Simulation summary

According to r2SCAN, LaLu2Bi3 in P63/mcm has a unit cell volume (Z = 2) of 395.6 Å³ and a volume per atom of 32.97 Å³.
According to rev-vdW-DF2, VSe2 in P-3m1 has a volume of the conventional unit cell of 59.00 Å³ and a number of atoms in the cell of 3.
According to r2SCAN+D4, B2H6 in P21/c has a volume of the unit cell (Z = 2) of 143.8 Å³.
At the PBEsol level, Sb3Te4 in P63/m shows a cell volume of 446.4 Å³ and a number of atoms in the cell of 14.
According to r2SCAN, ScGa3O3 in P-31m has a volume of the unit cell (14 atoms) of 217.3 Å³ and a volume per atom of 15.52 Å³.
According to PBE, 19H-SiC has a cell volume of 400.8 Å³ and a number of formula units Z of 19.
According to GFN1-xTB (tight binding), NiSi2 in Fm-3m has a unit cell volume of 179.6 Å³ and a number of atoms in the cell of 12.
At the PBEsol level, Mg4IrCuGe2 in P-6m2 shows a volume of the conventional unit cell (8 atoms) of 137.0 Å³.
At the PBEsol level, In2GaAlSbP3 in P1 shows a conventional cell volume of 196.8 Å³ and a number of formula units Z of 1.
At the PBE level, K2CdSiSe4 in I-4 shows a volume of the unit cell of 498.8 Å³, a number of atoms in the cell of 16 and a volume per atom of 31.18 Å³.
At the r2SCAN level, CsTeO3 in I4mm shows a cell volume (Z = 4) of 376.4 Å³.
At the r2SCAN+rVV10 level, ordered Sn0.4Si0.5Ge0.1 in Imm2 shows a unit cell volume of 512.5 Å³ and a number of atoms in the cell of 20.
At the PBEsol level, La2Ir4GaGe3 in P-4m2 shows a unit cell volume (10 atoms) of 183.5 Å³.
At the r2SCAN+D3(BJ) level, C6H8N2 in P21/c shows a volume of the conventional unit cell of 273.0 Å³ and a number of atoms in the cell of 32.
At the HSEsol level, chalcopyrite-type ZnSiP2 shows a unit cell volume (16 atoms) of 298.7 Å³.
At the r2SCAN+U+rVV10 level, AgMnSbBr6 in Pnn2 shows a volume of the conventional unit cell of 517.1 Å³ and a number of atoms in the cell of 18.